First-principles data

Crystal, Space group, Case, Functional, Remark, Thermopower at 900 K for a doping level of 1e+18 cm⁻³ [μV K⁻¹], Thermopower at 900 K for a doping level of 1e+19 cm⁻³ [μV K⁻¹], Thermopower at 900 K for a doping level of 1e+20 cm⁻³ [μV K⁻¹], Thermopower at 900 K for a doping level of 1e+21 cm⁻³ [μV K⁻¹]
La3SbO3, #12, negative charge carriers (e⁻), r²SCAN+SOC, "The undoped crystal's own electrons and holes change the coefficient by 10 μV/K or more up to 10¹⁹ per cm³ at 900 K, and the second set's often at heavier doping and lower temperature too. Those values, of which some even have their sign reversed, hang on the gap, and on giving electrons and holes the same relaxation time. r2SCAN usually makes a gap too narrow. HSE06 gives these bands a gap of 1.26 eV", 212, -502, -363, -176